Computed values

Task: estimate the r2SCAN result for orthorhombic Sr$_2$CoRh$_2$ [Immm].
Answer: Sr 4d PDOS at E$_F$ (states/eV/Sr atom) 0.22, Co 3d PDOS at E$_F$ (states/eV/Co atom) 0.45 and Rh 4d PDOS at E$_F$ (states/eV/Rh atom) 0.75

Task: estimate the r2SCAN result for Y3Pd5 [Cmcm].
Answer: Y 4d PDOS at E$_F$ (states/eV/Y atom) 0.46 and Pd 4d PDOS at E$_F$ (states/eV/Pd atom) 0.10

Q: What does r2SCAN give for cubic MoFe$_4$Ni [F$\bar{4}$3m]?
A: The Mo 4d PDOS at E$_F$ (states/eV/Mo atom) is 0.59, the Fe 3d PDOS at E$_F$ (states/eV/Fe atom) is 0.77 and the Ni 3d PDOS at E$_F$ (states/eV/Ni atom) is 0.77.

Q: What does r²SCAN+U give for Ni2MnRhO6 [R3]?
A: The Ni 3d PDOS at E$_F$ (states/eV/Ni atom) is 0.26, the Mn 3d PDOS at E$_F$ (states/eV/Mn atom) is 0.13, the Rh 4d PDOS at E$_F$ (states/eV/Rh atom) is 1.28 and the O 2p PDOS at E$_F$ (states/eV/O atom) is 0.35.